First-principles data

When RbMnP2S7 (space group C2) is calculated with r2SCAN+rVV10, the μ_0M is 0.18 T and the spin polarisation at the Fermi level is 100 %.
We ran r2SCAN+rVV10 on C13H8CuN4O6 (space group P-1, triclinic) and found that its μ_0M is 0.038 T.
We ran r2SCAN+U+rVV10 on Br1 Cl7 Ni3 (space group Cm, monoclinic) and found that its μ_0M is 0.20 T and its spin polarisation at the Fermi level is 99 %.
We ran DFT (r2SCAN) on Am1 B2 O6 Sc1 (space group R-3, rhombohedral) and found that its μ_0M is 0.61 T.